DFT results

[r²SCAN+rVV10] Tb2TeS2 (Immm): cell volume V = 301.5 Å³, number of atoms in the cell = 10
[r²SCAN] Ho3CrC3 (Cmcm): cell volume V = 442.7 Å³, number of atoms in the cell = 28
[SevenNet-l3i5 (machine-learned potential)] tricopper arsenide (Pm-3m): cell volume V = 93.04 Å³, number of atoms in the cell = 4, volume per atom = 23.26 Å³
[GGA-PBEsol] Ag2CdSiS2Se2 (Fmm2): cell volume V (Z = 4) = 741.8 Å³, volume per atom = 23.18 Å³
[PBE+D3(BJ)] Mo2TiS5Se (P3m1): cell volume V (9 atoms) = 159.4 Å³
[GGA-PBEsol] TiNb (I41/amd): cell volume V (16 atoms) = 270.3 Å³
[Stillinger-Weber (force field)] wurtzite ZnSe (P63mc): cell volume V (4 atoms) = 91.10 Å³
[PET-OMat-S (machine-learned potential)] K2LiScI6 (I4/m): cell volume V = 783.2 Å³, number of atoms in the cell = 20
[r²SCAN] Ba3CuGa2 (C2/c): cell volume V = 799.7 Å³, number of atoms in the cell = 24, volume per atom = 33.32 Å³
[GGA-PBEsol] SrNiRuSiGe (C2221): cell volume V (20 atoms) = 347.9 Å³
[r²SCAN+D4] NH4Se2Cl3 (P-1): cell volume V = 367.6 Å³, number of formula units Z = 2
[GFN1-xTB (tight binding)] Ga4Al4As7Sb (Pm): cell volume V (16 atoms) = 375.1 Å³
[GGA-PBEsol] rhombohedral perovskite BiAlO3: cell volume V (hexagonal axes, 30 atoms) = 330.3 Å³
[r²SCAN] TlBa2Cu2CmO7 (Pmm2): cell volume V = 191.0 Å³, number of atoms in the cell = 13
[MACE-MPA-0 (machine-learned potential)] lithium hydrosulfide (Pmc21): cell volume V = 192.4 Å³, number of formula units Z = 4, volume per atom = 16.03 Å³
[r²SCAN+rVV10] BeAlGe2AsTe (P3m1): cell volume V (Z = 1) = 136.4 Å³
[GGA-PBEsol] MnNiZnCd5 (Amm2): cell volume V = 274.9 Å³, number of atoms in the cell = 16, volume per atom = 17.18 Å³
[PET-OMat-S (machine-learned potential)] Cs2PdHgI6 (I4/mmm): cell volume V (20 atoms) = 896.8 Å³
[r²SCAN] CsHSe (P-1): cell volume V = 205.8 Å³, number of formula units Z = 2
[HISS] Al3InO4 (Amm2): cell volume V (16 atoms) = 220.6 Å³
[r²SCAN+D3(BJ)] HgGaTeI (P3m1): cell volume V (Z = 1) = 133.3 Å³, volume per atom = 33.33 Å³
[MACE-MPA-0 (machine-learned potential)] V2Co (I4/mcm): cell volume V = 149.6 Å³, number of formula units Z = 4, volume per atom = 12.47 Å³
[LDA] TaWS4 (P-6m2): cell volume V = 105.9 Å³, number of formula units Z = 1
[r²SCAN+SOC] AuZn (P213): cell volume V = 126.1 Å³, number of formula units Z = 4